Simulation summary

We ran hybrid DFT (HSE06) on SrMn5As3 [#63] and found that its calculated Eg is 0.00 eV.

We ran r²SCAN+rVV10 on bcc Ta (100)/orthorhombic Ba2ZnBi2 (010) and found that its shortest film–substrate distance is 2.95 angstrom and its interface dipole is 1.45 eV.

We ran DFT (PBEsol) on Co6PtNi [#12] (uniaxial [100] strain of +1.2%) and found that its magnetization M is 1.39 μ_B/atom.

We ran HSE06+D3(BJ) on Sb substituting for Mo (next to 3 S and 3 Se) in NbMo3S4Se4 [P-6m2] (16.7% Sb) and found that its D(E) averaged from about 0.4 eV below to about 0.4 eV above EF is 0.209 states/eV per atom.